compound & symmetry & functional & remark & net magnetic moment [μB/formula unit] \\
\hline
L12 CrPt$_{3}$ & - & BEEF-vdW & - & 2.77 \\
cesium lithium telluride CsLiTe & Pmma, #51 & r2SCAN+rVV10 & - & 0.00 \\
Sr$_{2}$ZnO$_{2}$I$_{2}$ & P-3m1, #164 & r2SCAN+rVV10 & - & 0.00 \\
intermetallic ScCo$_{2}$Sn & P4/mmm, #123 & r2SCAN+rVV10 & other calculations of this phase find no net moment & 1.01 \\
manganese gallium aluminum selenide MnGa$_{2}$AlSe$_{6}$ & C2/c, #15 & r2SCAN & - & 4.0 \\
CoRhNiAl3 & P3m1 & PBEsol & another spin order may be lower & 0.54 \\
CoC$_{2}$N$_{2}$S$_{2}$ & C2/m, #12 & r2SCAN+rVV10 & other calculations of this phase find no net moment & 2.30 \\
intermetallic PrIrPt & Imma, #74 & vdW-DF-cx+U+SOC & another spin order may be lower & 2.01 \\
intermetallic Ti$_{3}$PdZn$_{6}$ & P2$_{1}$/m, #11 & r2SCAN & - & 0.00 \\
TiTaNb3Te2Se6 & P63/mmc & PBEsol & the magnetic order is undecided & 0.00 \\
gadolinium ruthenium germanide Gd$_{3}$Ru$_{4}$Ge$_{13}$ & Pm-3n, #223 & r2SCAN & - & 7.05 \\
francium rubidium manganese fluoride FrRbMnF$_{5}$ & Pmmm, #47 & PBEsol & - & 0.00 \\
Sr$_{2}$MnO$_{2}$Cl$_{2}$ & I4/mmm, #139 & LDA & other calculations of this phase find no net moment & 4.30 \\
MnAlPb & P4/nmm & r2SCAN & another spin order may be lower & 2.81 \\
intermetallic V$_{6}$CrAl & Pm-3, #200 & r2SCAN & - & 0.25 \\
intermetallic Ni$_{3}$Ga$_{3}$Al$_{4}$ & Im-3m, #229 & r2SCAN & - & 0.00 \\
BiFeCr2O8 & C2/m & r2SCAN+U & - & 1.00 \\
Mn2FeMoO6 & R3 & optB88-vdW & doubtful & 9.62 \\
VHfZrNbO8 & I-4 & r2SCAN & another spin order may be lower & 2.00 \\
uranium ruthenium carbide U$_{2}$RuC$_{2}$ & I4/mmm, #139 & r2SCAN & other calculations of this phase find no net moment & 1.80 \\
cubic Laves phase TaCo$_{2}$ & - & MS2 & in its own antiferromagnetic order & 0.00 \\
MgPH & C2, #5 & r2SCAN+rVV10 & - & 0.00 \\
intermetallic Ac$_{3}$Rh$_{2}$ & R-3, #148 & r2SCAN & - & 0.00 \\
BaSrCuScO$_{3}$Se & P4/nmm, #129 & HSE06+D3 & - & 0.00 \\
oxygen difluoride & Aea2, #41 & HSE06+D3 & - & 0.00 \\
BaIr & R-3m & r2SCAN+SOC & doubtful & 0.39 \\
neodymium platinum antimonide NdPtSb & P6$_{3}$mc, #186 & r2SCAN+rVV10 & 4f moments left out & 0.00 \\
intermetallic CsTi$_{3}$Bi$_{5}$ & P6/mmm, #191 & r2SCAN+rVV10 & - & 0.00 \\
thallium tantalum oxide TlTaO$_{3}$ & P2$_{1}$/c, #14 & r2SCAN & - & 0.00 \\
HfScMn4Al8 & P4/mmm & PBEsol & another spin order may be lower & 7.26 \\
CoSeO₄·5H₂O & P1̄ & r2SCAN+U & the magnetic order is undecided & 3.00 \\
CsNa$_{2}$Ti$_{30}$Mo$_{6}$N$_{39}$ & P-3, #147 & r2SCAN & - & 0.00 \\